Calculated properties

| crystal | symmetry | method | result |
|---|---|---|---|
| Ru2CuZn | P4mm, No. 99 | r2SCAN | resistivity times mean free path along worst axis 29.9 ×10⁻¹⁶ Ω m² |
| CaYPdGa | Amm2, No. 38 | r2SCAN | resistivity times mean free path along worst axis 18.1 ×10⁻¹⁶ Ω m² |
| Ba4N2F | R-3m, No. 166 | r2SCAN+rVV10 | resistivity times mean free path along worst axis 259 ×10⁻¹⁶ Ω m² |
| Ag9Zn2Ga | P4/mmm, No. 123 | r2SCAN | resistivity times mean free path along worst axis 10.9 ×10⁻¹⁶ Ω m² |
| Sc3Mg4Pd4 | Immm | r2SCAN | resistivity times mean free path along worst axis 17.2 ×10⁻¹⁶ Ω m² |
| LaYSe2 | R3m | r2SCAN+rVV10 | resistivity times mean free path along worst axis 68.1 ×10⁻¹⁶ Ω m² |
| BaSn3Sb2 | C2/m | r2SCAN+rVV10 | resistivity times mean free path along worst axis 78.9 ×10⁻¹⁶ Ω m² |
| U2Mo3Si4 | P2_1/c, No. 14 | r2SCAN | resistivity times mean free path along worst axis 32.8 ×10⁻¹⁶ Ω m²; spin polarisation of current -15 % |
| TaPd8Zn2 | C2/m, No. 12 | r2SCAN | resistivity times mean free path along worst axis 19.6 ×10⁻¹⁶ Ω m² |
| Ti5NbSb2 | P-4m2 | r2SCAN | resistivity times mean free path along worst axis 23.6 ×10⁻¹⁶ Ω m²; spin polarisation of current 12 % |
| MnCo3Ga2 | P-3m1, No. 164 | r2SCAN | resistivity times mean free path along worst axis 421 ×10⁻¹⁶ Ω m² |
| NiTi2S4 | C2/m, No. 12 | r2SCAN | resistivity times mean free path along worst axis 40.9 ×10⁻¹⁶ Ω m²; spin polarisation of current -21 % |
| Ta4Ni3Te16 | C2/m, No. 12 | r2SCAN+rVV10 | resistivity times mean free path along worst axis 507 ×10⁻¹⁶ Ω m² |
| Y5Bi4Te | Immm | r2SCAN+rVV10 | resistivity times mean free path along worst axis 40.8 ×10⁻¹⁶ Ω m² |
| Li6CdPb | R-3m | r2SCAN | resistivity times mean free path along worst axis 18.3 ×10⁻¹⁶ Ω m² |
| HfCuZn2 | Cmcm | r2SCAN | resistivity times mean free path along worst axis 17.4 ×10⁻¹⁶ Ω m² |
| Sc2Ni3Si2 | Pbam, No. 55 | r2SCAN | resistivity times mean free path along worst axis 47.5 ×10⁻¹⁶ Ω m² |
| NiInZrS3 | P2_1/m, No. 11 | r2SCAN | resistivity times mean free path along worst axis 312 ×10⁻¹⁶ Ω m² |
| W2Ga3Al4 | C2/m, No. 12 | r2SCAN | resistivity times mean free path along worst axis 29.6 ×10⁻¹⁶ Ω m² |
| FeAl3 (iron trialuminide) | Cmcm, No. 63 | r2SCAN | resistivity times mean free path along worst axis 73.0 ×10⁻¹⁶ Ω m² |
| Hf9In2Ga | P4/mmm, No. 123 | r2SCAN | resistivity times mean free path along worst axis 17.8 ×10⁻¹⁶ Ω m² |
| ScRuB2 | Pnma | r2SCAN | resistivity times mean free path along worst axis 28.9 ×10⁻¹⁶ Ω m² |
| SrAuZn2Si | I4mm, No. 107 | r2SCAN | resistivity times mean free path along worst axis 16.8 ×10⁻¹⁶ Ω m² |
| Mg3HfRh4 | R-3m, No. 166 | r2SCAN | resistivity times mean free path along worst axis 12.9 ×10⁻¹⁶ Ω m² |